Formula	Symmetry	Method	Remark	E_form [eV/atom]	expt.
Br6 Cs2 Li1 Sb1	#38	DFT-PBEsol	doubtful: it includes the strain energy of another functional's geometry	-1.41	-
antimony triselenide	#164	DFT-HSE06	-	-0.23	Sb2Se3 (Pnma): formation enthalpy -30.5 kcal/mol (298 K, high-temperature calorimetry)